## NaInSe2 (R-3m)
r2SCAN shifted to the HSE06 gap results
long-wavelength index of refraction: 2.57
optical dielectric constant: 6.59
RI at 589 nm: 2.82
Δn(λ → ∞): 0.135
birefringence value (Δn) at λ = 589 nm: 0.207
direct absorption edge (α = 1 μm⁻¹): 2.39 eV

## AlZnHf2 (Amm2, orthorhombic)
r²SCAN results
occupation n_5d per Hf atom: 3.2
centroid of the occupied Hf 5d PDOS (E_F = 0): -1.66 eV
occupation n_3d per Zn atom: 9.9
centroid of the occupied Zn 3d PDOS (E_F = 0): -7.33 eV
occupation n_3p per Al atom: 2.6
centroid of the occupied Al 3p PDOS (E_F = 0): -2.70 eV

## CaCo2BP (I4mm)
PET-OMat-S (machine-learned potential) results
lowest optical phonon frequency at Γ (imaginary shown as negative): 165.2 cm^-1

## MgLa3O (Pmmm, orthorhombic)
r2SCAN+rVV10 results
C44: 26.7 GPa
C55: 16.5 GPa
C66: 35.7 GPa